First-principles data

According to PET-OMAD-S (machine-learned potential), Cu₂SiTe₃ in Cmc2₁ (remark: without LO-TO splitting) has a highest zone-center phonon of 343 cm⁻¹.
According to HSE06+SOC, free carriers (electrons) in high quartz (SiO₂) has a Seebeck coefficient at 900 K (doping 1e+18 per cm³) of -553 μV/K, a Seebeck coefficient at 900 K (doping 1e+19 per cm³) of -356 μV/K and a Seebeck coefficient at 900 K (doping 1e+20 per cm³) of -171 μV/K.
At the vdW-DF-C09 level, a Pd atom occupying a Ti lattice site in titanium sulfide TiS₂ in I4₁/amd (1/8 substitution) shows a calculated gap between filled and empty levels of 0.000 eV.
According to r2SCAN, the (120) face of intermetallic TcIr₄ in I4/m has a work function of 4.7 eV.
According to HSE06, a complex of a Ti atom occupying a Zr lattice site and a N atom occupying an O lattice site in monoclinic ZrO₂ in P2₁/c (remark: N_O–Ti_Zr(+7) may not be converged; the host may rearrange around Ti_Zr(+2)) has a binding energy (positive if they attract) (Fermi level at the host's own trapped hole's level) of 0.98 eV.
At the SevenNet-l3i5 (machine-learned potential) level, intermetallic MgFePt₂ in P4/mmm (remark: doubtful: it relaxed to a cell whose proportions differ from the given one's by over 8%) shows a lowest optical phonon at the zone centre (negative if imaginary) of 68.38 cm⁻¹.
At the MS2 level, Cs₂SO₄ in Pnma shows a lattice constant a of 8.338 Å, a lattice constant b of 6.253 Å and a lattice constant c of 10.967 Å. Measurements on Cs2SO4 (Pnma) find a = 6.26 Å (oP28, on the paper's own axes).
According to r²SCAN and r²SCAN+rVV10, Nb(S₂)(P₂S₆) in Cmce has a highest polar longitudinal frequency of 637 cm-1.
According to DD-r²SCANH, NaC₉H₇O₇ in P1̄ (ε_[001] = -0.5%, uniaxial) has a calculated band gap of 6.2 eV.
At the r²SCAN+rVV10 level, Fm-3m GeTe(100) on P4/nmm PrOBr(001) shows a work of separation of 0.38 J/m², a shortest distance across of 3.21 Å and an interface dipole of 0.04 eV.
According to r²SCAN+rVV10, the magnesium hafnium nitride Mg₂HfN₂ in P3̄m1 has a bulk modulus of 126 GPa.
At the PBEsol level, ordered Sn₀.₆Ge₀.₄ in R3m shows a formation energy of 0.0 eV per atom.
At the HSE06 level, Ti2Mo2N3 in I4/mmm shows a bulk modulus of 321 GPa.
At the r2SCAN level, intermetallic Sr₂Zn₃Ga₄Al in P4̄m2 shows a states at the Fermi level of 0.30 per eV per atom.
According to r2SCAN, BaCa2F7 in C2/m has a Curie temperature of 5.2 K, a mean field temperature of 7.3 K, a Curie Weiss temperature of 7.3 K, a magnon bandwidth of 7.6 meV, a spin wave stiffness of 17 meV Å² and an exchange stiffness of 0.05 pJ/m.
According to r2SCAN, intermetallic VPd₂ in Cmcm has a density of states within about 0.2 eV of the Fermi level of 0.710 states/eV per atom, a spin polarisation near the Fermi level of -6.66 % and a largest spin moment on one atom of 0.872 μB.